| Crystal | Space group | Method | Cell volume V [Å³] | Number of formula units Z | Volume per atom [Å³] |
|---|---|---|---|---|---|
| YbCo₂Ga₂ | I4/mmm | mBEEF | 156.2 | 2 | 15.62 |